Computed values

When HfNiPtIn (F-43m) is calculated with r²SCAN, the electrons per atom (filled shells, Hf 5d) is 3.0, the band centre from the Fermi level (filled shells, Hf 5d) is -3.21 eV, the electrons per atom (filled shells, Ni 3d) is 8.9, the band centre from the Fermi level (filled shells, Ni 3d) is -1.75 eV, the electrons per atom (filled shells, Pt 5d) is 8.9 and the band centre from the Fermi level (filled shells, Pt 5d) is -4.18 eV.

When Pd8Ga2P (C2/m) is calculated with r²SCAN, the electrons per atom (filled shells, P 3p) is 3.4 and the band centre from the Fermi level (filled shells, P 3p) is -5.39 eV.

We ran r²SCAN on Tl3RuO7 (Pbam) and found that its electrons per atom (filled shells, Tl 6s) is 0.8, its band centre from the Fermi level (filled shells, Tl 6s) is -5.83 eV, its electrons per atom (filled shells, Tl 6p) is 0.7, its band centre from the Fermi level (filled shells, Tl 6p) is -3.58 eV, its electrons per atom (filled shells, Ru 4d) is 5.5 and its band centre from the Fermi level (filled shells, Ru 4d) is -4.36 eV.

We ran r²SCAN on Ti2RhPd5 (Pbam) and found that its electrons per atom (filled shells, Ti 3d) is 2.7, its band centre from the Fermi level (filled shells, Ti 3d) is -2.53 eV, its electrons per atom (filled shells, Rh 4d) is 8.3, its band centre from the Fermi level (filled shells, Rh 4d) is -2.55 eV, its electrons per atom (filled shells, Pd 4d) is 9.2 and its band centre from the Fermi level (filled shells, Pd 4d) is -3.24 eV.